Calculated properties

formula	space group	system	method	formation energy (EF = Eg/2) [eV]
ordered In₀.₇₅Ga₀.₂₅P	P4̄3m	magnesium-for-gallium substitution, optimal growth conditions for forming the defect	r²SCAN with HSE06 band edges	0.28